First-principles data

| Formula | Symmetry | Functional | Result |
|---|---|---|---|
| strontium yttrium silver selenide (Sr2YAgSe4) | P2/m, #10 | optB88-vdW | cell volume (Z = 1) 219.8 Å³ |
| In2GaAsPSb | Cm, #8 | SOGGA | unit cell volume (Z = 2) 322.6 Å³ |
| ScCuOSe | R-3m, #166 | DFT (PBEsol) | volume of the unit cell (hexagonal axes) 349.0 Å³; number of atoms in the cell 24 |
| Ca5Mg2In | Pbam | DFT (r2SCAN) | conventional cell volume (Z = 2) 533.3 Å³ |
| titanium tantalum nitride (TiTaN3) | R3c, #161 | DFT (r2SCAN) | volume of the conventional unit cell (hexagonal axes) 330.3 Å³; number of atoms in the cell 30; volume per atom 11.01 Å³ |
| Fe5GaAl2 | I4/mmm | DFT (r2SCAN) | conventional cell volume 200.6 Å³; number of atoms in the cell 16 |
| rubidium potassium copper antimonide (RbK2Cu3Sb2) | R-3m, #166 | r2SCAN+rVV10 | cell volume V (hexagonal axes, 24 atoms) 673.2 Å³ |
| intermetallic Ca2Cu3Ga6 | R-3c, #167 | r2SCAN-L | unit cell volume (hexagonal axes, Z = 6) 1149 Å³; volume per atom 17.41 Å³ |
| Sr2CdB2O6 | C2/m, #12 | DFT (PBEsol) | volume of the unit cell (Z = 2) 267.9 Å³; volume per atom 12.18 Å³ |
| intermetallic Sc3Tc | Fm-3m, #225 | DFT (r2SCAN) | volume of the unit cell (Z = 4) 313.6 Å³; volume per atom 19.60 Å³ |
| Mg2SiGeO6 | R3 | rigid-ion Morse (force field) | cell volume V (hexagonal axes) 287.4 Å³; number of atoms in the cell 30 |
| intermetallic YAu2Al | Fm-3m, #225 | hybrid DFT (HSE06) | unit cell volume 313.2 Å³; number of atoms in the cell 16; volume per atom 19.57 Å³ |
| GaAl2Sb2As | P3m1, #156 | DFT (PBE) | cell volume 167.1 Å³; number of formula units Z 1 |
| Cs2SnF6 (cesium hexafluorostannate(IV)) | P-3m1, #164 | DFT (PBEsol) | cell volume V (9 atoms) 171.4 Å³ |
| AlTaO4 | Pnc2 | DFT (PBEsol) | volume of the conventional unit cell (12 atoms) 121.1 Å³ |
| lithium cadmium gallium oxide (LiCd2GaO4) | I-42m, #121 | hybrid DFT (HSE06) | cell volume V 217.5 Å³; number of atoms in the cell 16 |
| zirconium titanium carbide (Zr2TiC) | P-6m2, #187 | r2SCAN+SOC | volume of the conventional unit cell 137.8 Å³; number of atoms in the cell 8; volume per atom 17.23 Å³ |
| KHBr2 | I4/mcm, #140 | PET-MAD-S 1.6 (machine-learned potential) | unit cell volume 443.3 Å³; number of atoms in the cell 16; volume per atom 27.71 Å³ |
| silver copper tin telluride (Ag2CuSnTe4) | Fmm2, #42 | DFT (r2SCAN) | cell volume 987.0 Å³; number of formula units Z 4 |
| barium magnesium lead germanide (Ba4Mg4PbGe3) | I4mm, #107 | DFT (PBEsol) | cell volume V 699.8 Å³; number of atoms in the cell 24 |
| Sr2EuSbBr3 | P4/mmm, #123 | r2SCAN+rVV10 | cell volume (Z = 1) 256.4 Å³; volume per atom 36.63 Å³ |
| titanium nickel germanide (Ti4Ni4Ge7) | I4/mmm, #139 | DFT (r2SCAN) | conventional cell volume 838.2 Å³; number of formula units Z 4; volume per atom 13.97 Å³ |
| lanthanum praseodymium rhodium boride (LaPrRh6B4) | P6/mmm, #191 | SevenNet-l3i5 (machine-learned potential) | cell volume V (Z = 1) 166.4 Å³ |
| La2Bi4O9 | C2 | r2SCAN+rVV10 | unit cell volume 497.4 Å³; number of formula units Z 2; volume per atom 16.58 Å³ |
| intermetallic YCu2Al | R-3m, #166 | DFT (r2SCAN) | volume of the conventional unit cell (hexagonal axes) 209.5 Å³; number of formula units Z 3 |
| uranium iron silicide (U2Fe3Si5) | Ibam, #72 | DFT (r2SCAN) | unit cell volume (Z = 4) 599.6 Å³; volume per atom 14.99 Å³ |
| Cu2CoSnTe4 | C2 | DFT (PBE) | volume of the conventional unit cell 453.9 Å³; number of atoms in the cell 16 |
| wurtzite beryllium monoxide | P63mc, #186 | TPSS | cell volume 27.91 Å³; number of atoms in the cell 4 |
| SrGa4 | I4/mmm | DFT-LDA | cell volume V (10 atoms) 196.7 Å³ |
| zirconium tin telluride (ZrSnTe4) | P2/m, #10 | r2SCAN+D3(BJ) | unit cell volume 194.1 Å³; number of formula units Z 1; volume per atom 32.34 Å³ |
| Ru2SbAs3 | Pm, #6 | DFT (r2SCAN) | conventional cell volume (6 atoms) 108.2 Å³; volume per atom 18.04 Å³ |
| calcium yttrium indium carbide (CaY2InC) | P4/mmm, #123 | DFT (PBEsol) | volume of the conventional unit cell (Z = 1) 118.1 Å³ |